compound	space group	system	functional	remark	result
cubic NiAl(110) on a rhombohedral NaScO$_{2}$(10$\bar{1}$4) substrate	-	-	r2SCAN+rVV10	this method failed a lab check: work of separation	work of separation W$_{sep}$ 0.853 J/m²
InLa$_{2}$SbO$_{7}$	Imma	evaluated at temperature T = 600 K	r2SCAN	-	a-axis κ$_{ph}$ within one 100 nm crystallite 1.9 W/m-K; b-axis κ$_{ph}$ within one 100 nm crystallite 2.3 W/m-K; c-axis κ$_{ph}$ within one 100 nm crystallite 1.9 W/m-K
MoReP$_{2}$	P6$_{3}$/mmc	-	PBEsol	-	volume 14.0 Å³ per atom
K2Ce2MnSe6	C2/m	-	r2SCAN+rVV10	-	net spin moment 0.45 μB/atom